Computed values

Within r2SCAN+rVV10, Ag2BiCl6Rb (R3) is found to have a Bi 6p orbital occupancy per atom of 1.8, a Cl 3p orbital occupancy per atom of 5.6 and a centre of gravity of the occupied Cl 3p states with respect to the top of the valence band of -2.93 eV.
Within r2SCAN+rVV10, NaSe8Tl2U3 (R3m) is found to have a Se 4p orbital occupancy per atom of 4.4 and an E_F-referenced center of mass of the occupied Se 4p partial DOS of -2.39 eV.